First-principles data

We ran PET-OMat-S (machine-learned potential) on In3GaAlSb5 (Cm) (under 4 GPa) and found that its average volume per atom is 31.1 Å^3/atom.
We ran r2SCAN+rVV10 on Cs2BH4 (P21/m) and found that its reflectance at 450 nm is 1 %, its reflectance at 550 nm is 4 %, its reflectance at 633 nm is 14 % and its reflectance at 650 nm is 15 %.
When argyrodite Ag7PS6 is calculated with DFT (r2SCAN), the modulus of rigidity (G) is 14.0 GPa, the E-modulus is 38.2 GPa, the Poisson coefficient is 0.37, the volumetric mass density is 5.72 g cm⁻³, the bulk modulus is 49.1 GPa and the universal elastic anisotropy (AU) is 0.09.
We ran DFT (r2SCAN) on LaCu10In (Pmmm) and found that its unscreened Drude plasma frequency ħω_p is 4.74 eV, its lowest of the three principal unscreened plasma energies is 4.33 eV, its lowest plasmon frequency is 10.77 eV, its negative of the ratio of the real to the imaginary part of the permittivity at 633 nm is 0.81, its absorptance averaged over the solar spectrum in the opaque limit is 30 % and its daylight transmittance of a 10 nm film is 30 %.
When CrMnAs (P-62m) is calculated with DFT (r2SCAN), the magnetisation μ0M is 0.012 T and the degree of spin polarisation at the Fermi energy is 82 %.
We ran hybrid DFT (HSE06) on a Bi atom occupying a Ga lattice site in tetragonal AgGaS2 (1-in-8 replacement) and found that its calculated width of the largest electronic gap close to EF is 2.047 eV and its calculated ε(lowest unoccupied) − ε(highest occupied) is 2.047 eV. Experiment gives undoped AgGaS2 (chalcopyrite, I-42d) a band gap of 2.76 eV.
When Ni4Pd11ZnSe2 (P4/mmm) is calculated with DFT (r2SCAN) (remark: the magnetic order is undecided), the largest local moment is 1.16 μ_B and the magnetisation μ0M is 0.21 T.
We ran DFT (r2SCAN) on InGa4Sb5 (Imm2) and found that its E_form is -0.23 eV atom⁻¹.
We ran DFT (r2SCAN) on amorphous Sn73Ga18Ge9 oxide (remark: a learned potential made the glass) and found that its dielectric constant κ (static) is 14.591.
We ran r2SCAN+D3(BJ) on CaLa2SnO6 (R3) (remark: doubtful: it includes the strain energy of another functional's geometry) and found that its E_form is -3.14 eV atom⁻¹.
When V_Sr migration in Sr2CuO3 (Immm) (ion charge: 2, path: the easiest that leads in all three directions) is calculated with r2SCAN on a learned potential's paths, the 3D migration barrier is 2.44 eV.
When V2Pd3 (I4/mmm) is calculated with DFT (r2SCAN), the magnetization M is 0.00 μB per atom.
When n-type carriers in full-Heusler YPd2Bi is calculated with HSE06 with spin–orbit coupling, the thermopower at 600 K for a doping level of 1e+18 cm⁻³ is 10 μV K⁻¹, the thermopower at 600 K for a doping level of 1e+19 cm⁻³ is 10 μV K⁻¹, the thermopower at 600 K for a doping level of 1e+20 cm⁻³ is 5 μV K⁻¹ and the thermopower at 600 K for a doping level of 1e+21 cm⁻³ is -29 μV K⁻¹.
When NH4Ni(HCO2)Cl2 (C2/c) is calculated with r2SCAN+U+rVV10, the specific heat cv at 298 K is 0.848 kJ/(kg K).
We ran DFT (r2SCAN) on the Ba2PdO2F2(101) surface (I4/mmm) (terminated by F over Ba and, on the other side, terminated by PdO over F) and found that its average surface formation energy is 0.67 J/m² and its directionally averaged mean tensile surface stress f is 0.9 N/m.
When Ti2VCN2 (Cm) is calculated with hybrid DFT (HSE06), the calculated band gap Eg is 0.00 eV.